We ran r2SCAN on Al2Ga2PAs3 in F-43m, No. 216 and found that its unit-cell volume is 1419 Å³ and its number of atoms in the cell is 64.
When BiF5 in Immm is calculated with r2SCAN+D4, the unit-cell volume (Z = 2) is 222.7 Å³.
When V2Mn3Au in P63/mmc, No. 194 is calculated with HSE06, the unit-cell volume is 152.3 Å³ and the number of formula units Z is 2.
We ran HSE06 on Ag2MgGeS4 in I-42m and found that its unit-cell volume is 315.2 Å³ and its number of atoms in the cell is 16.
We ran r2SCAN on Ca2GdO3 in P-3m1, No. 164 and found that its unit-cell volume is 83.88 Å³ and its number of formula units Z is 1.
When PdNiGaAs in Pmn21, No. 31 is calculated with PBEsol, the unit-cell volume (Z = 2) is 116.9 Å³.
We ran SevenNet-0 (machine-learned potential) on chalcopyrite MgGeP2 and found that its unit-cell volume (Z = 4) is 362.0 Å³ and its volume per atom is 22.63 Å³.
We ran MS-PBEl on TaWRu4Pt2 in C2/m, No. 12 and found that its unit-cell volume is 231.0 Å³, its number of formula units Z is 2 and its volume per atom is 14.44 Å³.
We ran PBEsol on Ag2Au6Ga2Sb in Cm, No. 8 and found that its unit-cell volume is 385.2 Å³, its number of atoms in the cell is 22 and its volume per atom is 17.51 Å³.
We ran r2SCAN on Ni2Au2Zn3 in C2/m, No. 12 and found that its unit-cell volume is 192.4 Å³ and its number of atoms in the cell is 14.
When SnGeSi in P3m1, No. 156 is calculated with GFN1-xTB (tight binding), the unit-cell volume is 313.5 Å³ and the number of formula units Z is 4.
When Sr3ZrSe5 in P21/c, No. 14 is calculated with r2SCAN, the unit-cell volume is 2300 Å³ and the number of formula units Z is 8.